GaAs0.5Sb0.5/In0.1875Al0.8125As heterojunction grown on In0.25Al0.75As(001) by HSE06+SOC -> electron barrier from the first layer into the second 0.138 eV, hole barrier from the first layer into the second 0.976 eV, calculated first layer's gap 0.817 eV, calculated second layer's gap 1.93 eV
MnFe4 (I4/m) by r²SCAN -> shear modulus 64.0 GPa, Young's modulus 168 GPa, Poisson ratio 0.31, density 7.47 g/cm³, hydrostatic bulk modulus 147 GPa, universal anisotropy index 1.9
NaSmSe2 (No. 166) by DD-r²SCANH (remark: 4f levels left out) -> calculated band gap 3.14 eV
sodium beta-alumina (No. 160) by r²SCAN -> mean Bader basin volume (Na) 11.0 Å³, mean Bader basin volume (Al) 3.3 Å³, mean Bader basin volume (O) 14.6 Å³
Sr2Pd4BiSb3 (No. 115) by r²SCAN -> nearest neighbours (Pd–Sb) 2.63 Å, nearest neighbours (Pd–Bi) 2.77 Å, nearest neighbours (Sr–Pd) 3.48 Å
Cs2BiWO4(PO4) (Ibca) by r²SCAN -> hole mass (along a) 0.78 m_e, hole mass (along b) 7.2 m_e
Fe10OF19 (Amm2) by r²SCAN+U -> formation energy -2.48 eV per atom
SrLa2PbO6 (R-3) by GGA-PBEsol -> hole mass (harmonic mean over directions) 1.137 m_e, shear modulus (Hill average) 42.13 GPa, Young's modulus (Hill average) 108.1 GPa, elastic constant C11 184.2 GPa, elastic constant C12 84.77 GPa
Na3Mg2MoO6 (No. 12) by HSE -> sizes of the largest moments within atomic spheres (Mo) 0.53 μB
MgZn2SnSe4 (I-42m) by DFT-LDA -> volume 25.6 Å³ per atom
CsScMnBr6 (P312) by HSE -> largest spin moment on one atom 4.572 μB
Cd2MnI6 (P-31m) by r²SCAN+U+rVV10 shifted to the HSE06 gap -> onset of direct absorption at 1 per μm 3.56 eV, calculated onset above band gap 0.37 eV, onset of direct absorption at 10 per μm 3.91 eV, direct absorption at 589 nm 0.00 per μm, efficiency of an ideal solar cell 0.5 μm thick by direct absorption 1.1 %
SrGa4S7 (No. 31) by r²SCAN -> mean phonon frequency (Sr) 68 cm-1, mean phonon frequency (Ga) 185 cm-1, mean phonon frequency (S) 254 cm-1
In2O3-Al2O3-SiO2 glass (molar ratio 46.7:20:33.3) by r²SCAN+rVV10 (remark: a learned potential made the glass) -> density 5.196 g/cm³, Young's modulus 103.013 GPa, mean coordination of the cations 5.049, mean bond length 1.997 Å, formation energy -2.374 eV/atom
ordered Ga0.25Al0.75N (No. 6) by GGA-PBEsol -> shear modulus (Hill average) 116.2 GPa, Young's modulus (Hill average) 292.0 GPa, Poisson's ratio (Hill average) 0.256, Vickers hardness (empirical estimate) 17.55 GPa, longitudinal speed of sound in a polycrystal 9.394 km/s
Li3SbO3 (No. 217) by r²SCAN -> shear modulus 50.7 GPa, Young's modulus 118 GPa, Poisson ratio 0.17, density 4.01 g/cm³, hydrostatic bulk modulus 58.9 GPa, universal anisotropy index 0.07